Ni on Be's site in Ag2BeSiSe4 (I-4) was studied in HSE, where its transition level ε(-1/0) measured from the VBM equals 1.63 eV and its transition level ε(-1/0) measured down from the CBM equals 0.81 eV.

Sr6Zn5Ga (Cmmm) was studied in r²SCAN, where its elastic stiffness C44 equals 23.7 GPa, its elastic stiffness C55 equals 24.2 GPa and its elastic stiffness C66 equals 14.9 GPa.

TlErSe2 (R-3m) was studied in r2SCAN + spin-orbit coupling, where its undoped thermopower at 900 K with ∇T along a equals 224 μV/K and its undoped c-axis Seebeck coefficient at 900 K equals 486 μV/K.

BaCaPd10 (Pmmm) was studied in r²SCAN, where its Fermi-level density of states equals 0.90 per eV per atom.

YNiSn4 (Cmmm) was studied in r²SCAN, where its worst-axis ρ0λ equals 54.5 ×10⁻¹⁶ Ω m².

LaMnPdSi2 (I-4m2) was studied in r²SCAN, where its mean combined spin moment of each Mn atom and the polarization it induces equals 4.04 μB.

La2Rh3IrSi4 (P-4m2) was studied in r²SCAN, where its principal component of the electric field gradient at the lanthanum site equals -6.67 ×10²¹ V/m², its electric field gradient asymmetry η at the lanthanum nucleus equals 0.13, its absolute value of the nuclear quadrupole coupling constant of lanthanum equals 33.2 MHz and its highest La NQR frequency equals 7.11 MHz.

YScTe2Se2 (P2_1/c) (temperature: 300) was studied in Boltzmann equation in r2SCAN, where its r2SCAN Boltzmann-equation mean phonon linewidth relative to frequency at room temperature equals 6.50 % and its fractional contribution of intermode tunnelling to κph at room temperature from the phonon Boltzmann equation in r2SCAN equals 32.32 %.